Calculated properties

Task: estimate the BEEF-vdW result for Ag13In3 (Amm2).
Answer: conventional cell volume (Z = 2) 624.2 Å³

Q: What does r²SCAN give for Cu₂ZnSiS₂Se₂ (P1, no. 1)?
A: The volume of the unit cell (Z = 1) is 155.4 Å³.

Task: estimate the PET-OMat-S (machine-learned potential) result for TiRhAu (C2/c, no. 15).
Answer: cell volume V (12 atoms) 190.0 Å³ and volume per atom 15.84 Å³

Task: estimate the PET-OMat-S+D3(BJ) (machine-learned potential) result for BiSbS₂ (P3m1, no. 156).
Answer: unit cell volume 312.2 Å³ and number of atoms in the cell 12

Q: What does r2SCAN+rVV10 give for Rb4I2BrCl (P2/m)?
A: The cell volume (8 atoms) is 342.4 Å³.

Task: estimate the GGA-PBEsol result for lead zirconate titanate 50/50 (Pmm2, no. 25).
Answer: cell volume (10 atoms) 135.9 Å³ and volume per atom 13.59 Å³

Q: What does WC give for rock-salt mercury(II) sulfide?
A: The cell volume (8 atoms) is 163.5 Å³.

Q: What does DFT-LDA give for Mg3As2 (C2/m)?
A: The cell volume V (10 atoms) is 203.2 Å³.

Q: What does r2SCAN+U give for Ca3Fe2(SeO3)6 (R-3c)?
A: The volume of the conventional unit cell (hexagonal axes) is 2476 Å³, the number of formula units Z is 6 and the volume per atom is 14.23 Å³.

Q: What does r²SCAN give for NiCu₃Au₂ (Cmmm, no. 65)?
A: The unit-cell volume is 320.4 Å³ and the number of formula units Z is 4.

Q: What does r²SCAN give for Ca₂PF (Pmmn, no. 59)?
A: The volume of the conventional unit cell is 169.6 Å³ and the number of formula units Z is 2.

Task: estimate the r²SCAN result for CsRb₂Bi₃Te₂SSe₃ (Cm, no. 8).
Answer: volume of the conventional unit cell 833.7 Å³ and number of formula units Z 2

Q: What does MACE-MPA-0 (machine-learned potential) give for Ag₃Sn (Pm-3m, no. 221)?
A: The unit cell volume (4 atoms) is 78.34 Å³ and the volume per atom is 19.59 Å³.

Task: estimate the PET-OMat-S (machine-learned potential) result for TaNbMo₂O₈ (P-1, no. 2).
Answer: unit-cell volume (12 atoms) 136.7 Å³

Q: What does r²SCAN give for Ba₂SrSi₃O₉ (P-1, no. 2)?
A: The unit cell volume (30 atoms) is 457.5 Å³.

Task: estimate the GGA-PBE result for κ-Fe3AlC (Pm-3m).
Answer: unit cell volume 52.65 Å³ and number of formula units Z 1